Computed values

C20H16Br4FeS8Se8 (space group P-1, no. 2), +0.5% uniaxial strain along [010] / rVV10 / maximum distance from H to its first-shell neighbors 1.100 Å